LDA predicts that Ba2Fe2OSe2F2 (#139) has a volume of the unit cell of 319.1 Å³, a number of formula units Z of 2 and a volume per atom of 17.73 Å³.

PBE+D3 gives AlB2-type chromium diboride a volume of the unit cell (Z = 1) of 22.41 Å³.

r²SCAN gives V4O2HF7 (#1) a volume of the unit cell of 160.9 Å³ and a number of atoms in the cell of 14.

PET-OMAD-S (machine-learned potential) predicts that CdI3 (#5) has a volume of the unit cell of 681.5 Å³ and a number of atoms in the cell of 16.

r2SCAN+rVV10 predicts that Sc2GeSe5 (P1) has a volume of the unit cell of 1980 Å³ and a number of atoms in the cell of 80.

PBEsol gives rocksalt lead telluride (#225) a volume of the unit cell (Z = 4) of 266.5 Å³.

r²SCAN gives Ba2CdAl2O6 (C2/m) a volume of the unit cell of 345.7 Å³ and a number of formula units Z of 2.

r²SCAN gives Ta2SiGe3 (#8) a volume of the unit cell of 188.3 Å³ and a number of formula units Z of 2.

r²SCAN predicts that SrNi10Sb6 (#62) has a volume of the unit cell of 1161 Å³, a number of formula units Z of 4 and a volume per atom of 17.08 Å³.

HSE12s+SOC predicts that BaCu4As2 (#65) has a volume of the unit cell (14 atoms) of 267.1 Å³.

revPBE+D3 predicts that CrCl2 (Pnnm) (remark: D3 may have made this false) has a volume of the unit cell (6 atoms) of 124.9 Å³.

r2SCAN+rVV10 predicts that Sc2Ge3Br6Cl6 (#162) has a volume of the unit cell of 472.4 Å³ and a number of atoms in the cell of 17.

r²SCAN gives MgWO4·H2O (#2) a volume of the unit cell of 200.5 Å³ and a number of atoms in the cell of 18.

r2SCAN+SOC gives InGa3PBi3 (#156) a volume of the unit cell (Z = 1) of 244.8 Å³.

rev-vdW-DF2 gives Hf3SSe3Te2 (#8) a volume of the unit cell of 472.4 Å³ and a number of formula units Z of 2.

r²SCAN predicts that Cu2ZnMn5Te8 (#115) has a volume of the unit cell of 469.1 Å³ and a number of atoms in the cell of 16.

LDA gives K2PdSe2 (Immm) a volume of the unit cell (Z = 2) of 251.4 Å³.

r²SCAN gives La2YCuO5 (#12) a volume of the unit cell (Z = 4) of 605.2 Å³ and a volume per atom of 16.81 Å³.

r2SCAN+U+rVV10 gives KNi2TiO3(AsO4) (#148) a volume of the unit cell (hexagonal axes, 72 atoms) of 915.1 Å³.

PBEsol gives YMn2Al2C (#123) a volume of the unit cell (Z = 1) of 82.91 Å³.

PBE predicts that Cu2ZnSnS4 (I-42m) has a volume of the unit cell (Z = 2) of 327.6 Å³ and a volume per atom of 20.47 Å³.

PET-OMat-S (machine-learned potential) gives Sc4NiPt2Au (#166) a volume of the unit cell (hexagonal axes) of 431.5 Å³ and a number of formula units Z of 3.

r²SCAN predicts that Fe4Co2PtNi3 (#38) has a volume of the unit cell (20 atoms) of 234.0 Å³ and a volume per atom of 11.70 Å³.

PBEsol gives Heusler ScPd2Sn (Fm-3m) a volume of the unit cell of 273.6 Å³, a number of formula units Z of 4 and a volume per atom of 17.10 Å³.